Compound  Space group  System  Method  Result
tetragonal PuSnO  P4/nmm  -  r2SCAN meta-GGA  Sn magnetic moment -0.07 μ_B; O magnetic moment -0.06 μ_B
BaLaNi2  Amm2  -  r2SCAN meta-GGA  nearest-neighbour Ni–Ni distance 2.37 Å; closest La–Ni contact distance 2.76 Å; closest Ba–Ni contact distance 3.28 Å
orthorhombic Ir$_{2}$Zn$_{5}$Ga  Immm  -  r2SCAN meta-GGA  closest Ir–Ga contact distance 2.49 Å; closest Ir–Zn contact distance 2.51 Å
trigonal CdTcCl$_{6}$  P$\bar{3}$1m  -  r2SCAN+rVV10 shifted to the HSE06 gap  ordinary-ray index of refraction at a wavelength of 589 nm 2.02; refractive index along the c axis at 589 nm 2.14
orthorhombic Cr$_{5}$B$_{6}$  Cmmm  (111) surface  r2SCAN meta-GGA  WF 5.08 eV
TlAlGeS3  P21/m  F on S's site, site 2e at 0.59 0.25 0.91, in the growth that favours it most  r2SCAN with HSE06 band edges  midgap formation energy 1.42 eV
HfZrTiNiPd3As4  Pm  -  r2SCAN meta-GGA  E$_{f}$ -0.83 eV/atom
zinc-blende mercury telluride  -  (100) surface, terminated by a half-occupied layer of Hg over Te  r2SCAN+rVV10  outward shift δz of outer Hg atoms with respect to mid-slab -1.42 Å